| crystal | space group | functional | result |
|---|---|---|---|
| Rb2ThUS6 | P21/c | r²SCAN+rVV10 | number of electrons in occupied 5f states per U atom 2.8; occupied U 5f band centre relative to the VBM -1.52 eV; number of electrons in occupied 3p states per S atom 4.5; occupied S 3p band centre relative to the VBM -1.83 eV |
| La3NiAg | C2/m | DFT (r2SCAN) | number of electrons in occupied 4d states per Ag atom 9.7; occupied Ag 4d band centre relative to E_F -4.99 eV |